[r²SCAN] Ba3AsI3 (P21/m): total magnetic moment per atom = 0.00 μ_B/atom
[r2SCAN+rVV10] NbOBr2 (No. 8): mass density = 4.93 g/cm3, atomization energy per atom = 4.92 eV per atom
[GGA-PBEsol] full-Heusler Co2MnSi: electron-phonon resistivity at room temperature along the direction of highest conductivity = 10.57 μΩ·cm, mean current spin polarization ⟨P⟩ (e-ph scattering only) = 100 %, absolute value of the average spin polarisation of the phonon-limited current = 100 %, max. current spin polarization P_max over all directions (e–ph scattering only) = 100 %
[HSE] NiMnS2 (R-3m): E_form = -0.96 eV per atom